| crystal | space group | functional | result |
|---|---|---|---|
| tetragonal Y2Sc4Si3O2 | I4/mmm, No. 139 | r²SCAN | cell volume V 409.6 Å³; number of formula units Z 2; volume per atom 18.62 Å³ |
| monoclinic ordered Rb0.2K0.8F | C2/m, No. 12 | HSE06 | conventional cell volume 401.7 Å³; number of atoms in the cell 20 |
| tetragonal TiPt5P | P4/mmm, No. 123 | r²SCAN | unit cell volume (Z = 1) 106.4 Å³ |
| 2H-SiC | P6_3mc, No. 186 | Tersoff (force field) | unit cell volume 39.19 Å³; number of formula units Z 2 |